Simulation summary

crystal; space group; functional; result
β-tin Si; -; PET-MAD-S 1.6 (machine-learned potential); "unit cell volume 60.94 Å³; number of atoms in the cell 4"
ordered Mg₀.₆Hg₀.₄Te; R3m; HSE06; "unit cell volume (hexagonal axes) 1032 Å³; number of atoms in the cell 30"
K₂LiInSb₂; Ibam; PBE; "unit cell volume 787.4 Å³; number of formula units Z 4; volume per atom 32.81 Å³"
AuCuV₂Se₄; P6̄m2; PBE; unit cell volume (8 atoms) 154.4 Å³
Ba₄Zn₃AgPb₄; Imm2; PBEsol; "unit cell volume (24 atoms) 767.8 Å³; volume per atom 31.99 Å³"
Cu₃Sc₂AlO₆; C2/m; PBEsol; "unit cell volume 280.4 Å³; number of formula units Z 2"
Cs₂PbGe; I4̄2d; r2SCAN; "unit cell volume 2810 Å³; number of atoms in the cell 64; volume per atom 43.91 Å³"
NbSiGeC; R3m; PET-OMAD-S (machine-learned potential); "unit cell volume (hexagonal axes, Z = 3) 200.2 Å³; volume per atom 16.69 Å³"
YCoGe₂; Cmcm; PBEsol; "unit cell volume 274.6 Å³; number of formula units Z 4"
V3Te; Pm-3n; AM05; "unit cell volume (Z = 2) 114.5 Å³; volume per atom 14.31 Å³"
BaZnSi₃; I4̄m2; PBEsol; "unit cell volume (10 atoms) 198.6 Å³; volume per atom 19.86 Å³"
MgCu2S2; I4/mmm; PET-OMat-S (machine-learned potential); unit cell volume (Z = 2) 157.8 Å³
CaMnRhP₂; I4̄m2; SG4; "unit cell volume 148.7 Å³; number of atoms in the cell 10; volume per atom 14.87 Å³"
Hf₄C₃Sb; P6₃/mmc; r2SCAN+rVV10; unit cell volume (16 atoms) 235.4 Å³
InAlSb₂; Pmm2; MS1; "unit cell volume 388.1 Å³; number of formula units Z 3; volume per atom 32.34 Å³"
ZrTiCu; Cmcm; PBE; unit cell volume (24 atoms) 416.4 Å³
Ga₂Ge₂O₇; C2/c; r2SCAN; unit cell volume (Z = 4) 529.3 Å³
Ir; I4/mmm; HSE06; "unit cell volume (2 atoms) 28.92 Å³; volume per atom 14.46 Å³"
Ca₂GaSbN₄; Pmn2₁; r2SCAN; "unit cell volume 244.8 Å³; number of atoms in the cell 16"
Cs₂SiSe₄; C2/m; r2SCAN+rVV10; "unit cell volume 977.2 Å³; number of formula units Z 4"
KRuO4; I41/a; r2SCAN; "unit cell volume (24 atoms) 402.7 Å³; volume per atom 16.78 Å³"
In₂GaAlAs₄; P3m1; GFN1-xTB (tight binding); "unit cell volume 196.8 Å³; number of formula units Z 1"
Mo2WB6; R-3m; HSE06; unit cell volume (hexagonal axes, 27 atoms) 234.1 Å³
Sc₄Si₂C; Fmmm; MACE-MPA-0 (machine-learned potential); unit cell volume (28 atoms) 520.7 Å³